Computed values

r2SCAN predicts that the lithium thallium magnesium fluoride LiTlMgF₆ (P4₂nm) has a mean net atomic charge of Li from Bader analysis of 0.93 e, a mean net atomic charge of Tl from Bader analysis of 1.96 e, a mean net atomic charge of Mg from Bader analysis of 1.80 e and a mean net atomic charge of F from Bader analysis of -0.78 e. r²SCAN+rVV10 gives the rubidium sodium tin chloride RbNa₂Sn₂Cl₇ (Imm2) a mean net atomic charge of Rb from Bader analysis of 0.91 e, a mean net atomic charge of Na from Bader analysis of 0.89 e, a mean net atomic charge of Sn from Bader analysis of 1.31 e and a mean net atomic charge of Cl from Bader analysis of -0.76 e. r2SCAN predicts that ScNb2Pd9 (P4/mmm) has a mean net atomic charge of Sc from Bader analysis of 1.67 e, a mean net atomic charge of Nb from Bader analysis of 1.46 e and a mean net atomic charge of Pd from Bader analysis of -0.51 e. r2SCAN predicts that CrGeOP (P4/nmm) has a mean net atomic charge of Cr from Bader analysis of 1.45 e, a mean net atomic charge of Ge from Bader analysis of 0.52 e, a mean net atomic charge of P from Bader analysis of -0.62 e and a mean net atomic charge of O from Bader analysis of -1.35 e. r²SCAN+U predicts that the gallium chromium molybdenum oxide Ga₂CrMoO₆ (C2/c) has a mean net atomic charge of Ga from Bader analysis of 1.94 e, a mean net atomic charge of Cr from Bader analysis of 1.88 e, a mean net atomic charge of Mo from Bader analysis of 2.00 e and a mean net atomic charge of O from Bader analysis of -1.30 e. r2SCAN predicts that kieserite-type MgSeO₄·H₂O has a mean net atomic charge of Mg from Bader analysis of 1.78 e, a mean net atomic charge of H from Bader analysis of 0.65 e, a mean net atomic charge of Se from Bader analysis of 3.04 e and a mean net atomic charge of O from Bader analysis of -1.22 e. r2SCAN predicts that the copper platinum sulfide CuPt₄S₈ (R3̄m) has a mean net atomic charge of Cu from Bader analysis of 0.62 e, a mean net atomic charge of Pt from Bader analysis of 0.52 e and a mean net atomic charge of S from Bader analysis of -0.33 e. r²SCAN+rVV10 predicts that the iron zirconium chloride FeZr₆Cl₁₄ (Cmce) has a mean net atomic charge of Fe from Bader analysis of -2.21 e, a mean net atomic charge of Zr from Bader analysis of 1.96 e and a mean net atomic charge of Cl from Bader analysis of -0.68 e. r²SCAN+rVV10 predicts that the barium iridium fluoride BaIr₂F₁₂ (P1̄) has a mean net atomic charge of Ba from Bader analysis of 1.79 e, a mean net atomic charge of Ir from Bader analysis of 2.50 e and a mean net atomic charge of F from Bader analysis of -0.57 e. r2SCAN gives Gd₂(C₂O₄)(HPO₃)₂·4H₂O (P1̄) a mean net atomic charge of Gd from Bader analysis of 2.31 e, a mean net atomic charge of H from Bader analysis of 0.39 e, a mean net atomic charge of C from Bader analysis of 1.76 e, a mean net atomic charge of P from Bader analysis of 3.67 e and a mean net atomic charge of O from Bader analysis of -1.38 e. r2SCAN predicts that intermetallic Ni₄PtGa₃ (Pmma) has a mean net atomic charge of Ni from Bader analysis of -0.10 e, a mean net atomic charge of Pt from Bader analysis of -0.85 e and a mean net atomic charge of Ga from Bader analysis of 0.42 e. r²SCAN+U predicts that the rubidium thallium molybdenum fluoride Rb₂TlMo₃F₁₂ (C2/m) has a mean net atomic charge of Rb from Bader analysis of 0.93 e, a mean net atomic charge of Tl from Bader analysis of 0.89 e, a mean net atomic charge of Mo from Bader analysis of 2.18 e and a mean net atomic charge of F from Bader analysis of -0.77 e.